Computed values

r2SCAN predicts that intermetallic NiPdSn₂ in P2₁/m, no. 11 has a cell volume V (8 atoms) of 145.8 Å³ and a volume per atom of 18.23 Å³.
r2SCAN gives Ni2TeO6 in P42/mnm a cell volume V (18 atoms) of 179.3 Å³.
optB86b-vdW gives AlBNP in P6̄m2, no. 187 a cell volume V (4 atoms) of 61.92 Å³.
LDA predicts that Pt in Fm3̄m, no. 225 has a cell volume V (4 atoms) of 58.87 Å³.
r2SCAN+rVV10 gives the magnesium zirconium nitride MgZr₂N in Cmcm, no. 63 a cell volume V of 278.4 Å³ and a number of formula units Z of 4.
PBEsol predicts that delafossite CuRhO₂ in R3̄m, no. 166 has a cell volume V (hexagonal axes) of 138.5 Å³ and a number of atoms in the cell of 12.
r2SCAN predicts that the iron nickel boride Fe₂NiB in I4̄, no. 82 has a cell volume V of 308.8 Å³ and a number of formula units Z of 8.
MACE-MPA-0 (machine-learned potential) predicts that the sodium lithium chromium oxide NaLi₂CrO₄ in I4̄2m, no. 121 has a cell volume V (Z = 2) of 189.4 Å³.